| Compound | Space group | Theory | Result |
|---|---|---|---|
| TiSn₄S₄Se₆ | P3m1 | r2SCAN+D3(BJ) | unit cell volume (15 atoms) 362.9 Å³; volume per atom 24.19 Å³ |
| AlZnON | P4₁2₁2 | r2SCANh | cell volume V (32 atoms) 289.6 Å³ |
| rock salt AgBr | Fm-3m | PBEsol | unit-cell volume 182.5 Å³; number of atoms in the cell 8 |
| intermetallic NbW₂Mo₃ | Cmmm | PET-OMAD-S (machine-learned potential) | unit cell volume 189.5 Å³; number of atoms in the cell 12 |
| CsLiNb2Se6 | R32 | PET-MAD-S 1.6 (machine-learned potential) | unit cell volume (hexagonal axes, 30 atoms) 762.2 Å³ |
| indium gallium antimonide (In₂Ga₃Sb₅) | R3m | PBEsol | volume of the conventional unit cell (hexagonal axes) 930.0 Å³; number of formula units Z 3 |
| intermetallic Ca₂In | I4/mmm | rSCAN | unit cell volume 200.4 Å³; number of formula units Z 2; volume per atom 33.40 Å³ |
| barium aluminum hafnium oxide (BaAl₂HfO₆) | P4/mmm | PBEsol | unit-cell volume 103.9 Å³; number of atoms in the cell 10; volume per atom 10.39 Å³ |
| TiMg₂SiO₆ | R3 | MACE-MPA-0 (machine-learned potential) | unit cell volume (hexagonal axes, Z = 3) 287.7 Å³ |
| Cd₄Hg₂TeSSe₄ | Cm | Stillinger-Weber (force field) | conventional cell volume 679.6 Å³; number of atoms in the cell 24; volume per atom 28.32 Å³ |
| lead sulfide (PbS) | F-43m | r2SCAN | conventional cell volume 287.7 Å³; number of formula units Z 4 |
| Ho3SnN | Pm-3m | PBEsol | conventional cell volume 103.9 Å³; number of formula units Z 1; volume per atom 20.79 Å³ |
| Fe₃Li₅Si₂O₁₀ | P1 | r2SCAN+U | cell volume 172.8 Å³; number of formula units Z 1 |
| potassium iron fluoride (K₃FeF₆) | R-3 | r2SCAN+U | unit-cell volume (hexagonal axes) 498.0 Å³; number of formula units Z 3 |
| ZnHgSeTe | R3m | PET-OMAD-S (machine-learned potential) | unit cell volume (hexagonal axes, 12 atoms) 339.7 Å³ |
| Mn₂Nb Laves phase | - | AM05 | volume of the unit cell 152.0 Å³; number of atoms in the cell 12; volume per atom 12.67 Å³ |